crystal, symmetry, functional, remark, result
As1 Se1 Y1, Pnma, DFT-PBE, -, magnetic moment 0.00 μB/formula unit
B12 Th1, Fm-3m, r2SCAN+rVV10, -, magnetic moment 0.00 μB/formula unit
Co4GaSn3, Pmmm, DFT (LDA), another spin order may be lower, total spin moment per formula unit 2.93 μB
C8H16N2O12Se2V2, P-1, r2SCAN+rVV10, -, magnetic moment 0.00 μB/formula unit
Ni2 Pt3 Rh1, P4/mmm, DFT (r2SCAN), -, total spin moment per formula unit 4.07 μB
As4 Au2 Ba1, Fddd, r2SCAN+rVV10, -, net magnetic moment 0.00 μB/formula unit
Li2 Pa1 S4 Ti1, P2/m, DFT (r2SCAN), -, magnetic moment 0.00 μB per formula unit
CsNaAu2S2, Cmme, r2SCAN+rVV10, -, magnetic moment 0.00 μB/formula unit
Ag2FeGeO4, Pc, DFT (r2SCAN), another spin order may be lower, net magnetic moment per formula unit 4.21 μB
Na2NiO3, C2/m, r2SCAN+U, -, magnetic moment per formula unit 0.00 μB
Ag2 Hf1 O5 Si1, Pm, DFT (r2SCAN), -, magnetic moment 0.00 μB per formula unit
Al1 Fe1, Cmcm, DFT (r2SCAN), another spin order may be lower, net moment per formula unit 2.12 μB
CoO, P63mc, DFT-PBEsol, not the ground state, net magnetic moment 1.13 μB/formula unit
Co6 Hf1 Sc4 Ta1, I4/mmm, DFT-PBEsol, another spin order may be lower, total spin moment 2.58 μB per formula unit
Cu2 Si1 Te3, Cmc21, hybrid DFT (HSE06), -, net moment 0.00 μB/formula unit
Ho1 Si1 Tc1, Pnma, DFT (r2SCAN), 4f moments left out, net magnetic moment 0.00 μB per formula unit
CuAu2NbTe4, P-42m, r2SCAN+rVV10, -, magnetic moment 0.00 μB per formula unit
cubic K2SiF6, Fm-3m, r2SCAN+rVV10, -, total spin moment 0.00 μB/formula unit
Mo9Si, P2/m, DFT (r2SCAN), -, net magnetic moment per formula unit 0.00 μB
Ba1 Rh2 S6 Si1, P1, DFT (r2SCAN), -, total spin moment per formula unit 0.00 μB
(As4S5)(S8)3, P1, r2SCAN+rVV10, -, net magnetic moment 0.00 μB/formula unit
O7 Ti4, P1, r2SCAN+U, -, net moment per formula unit 0.00 μB
Fe2 Sn4 Zn1, R-3m, AM05, not the ground state, total spin moment 3.16 μB/formula unit
Co3 Ni2 Ru1, Pmmm, DFT (LDA), another spin order may be lower, net moment per formula unit 5.41 μB